full-Heusler Co2MnSn (110) on cubic La (110), lattice match 3 by r²SCAN+rVV10 => W_sep 2.56 J m⁻², minimum distance across the interface d_min 2.54 Å, ΔΦ (film relative to the substrate) 1.57 eV
Ti4Fe5Al (space group P4/mmm) by DFT-r2SCAN => K0 205 GPa
CaAg2SiTe4 (space group I-42m) by r²SCAN+rVV10 and r²SCAN => wavenumber of the most intense Raman band 157 cm^-1, percent area of the most intense Raman band 47, scattering efficiency of the strongest Raman line 3700 ×10⁻⁹ per cm per sr, Raman scattering efficiency integrated over the whole spectrum 7900 ×10⁻⁹ per cm per sr, mean optical dielectric constant 7.46
Ca2HfZrN4 (space group P2/m) by DFT-PBEsol => K0 178 GPa
Tl2NpO2F4 (space group C2/m) by r²SCAN+U => number of electrons in occupied 6s states per Tl atom 1.8, thallium 6s band centre (filled states only, valence band top at zero) -2.02 eV, number of electrons in occupied 6p states per Tl atom 0.4, thallium 6p band centre (filled states only, valence band top at zero) -3.26 eV, number of electrons in occupied 6d states per Np atom 1.6, neptunium 6d band centre (filled states only, valence band top at zero) -3.64 eV
MoCr2Al (space group Fm-3m) by DFT-r2SCAN (remark: doubtful) => E_form -0.08 eV/atom
Ag2HgGeTe2S2 (space group C2) by r²SCAN+rVV10 => splitting of the top two valence bands 0.01 eV
BaAu2GeSe2S2 (space group C2) by r²SCAN+rVV10 => splitting of the top two valence bands 1.15 eV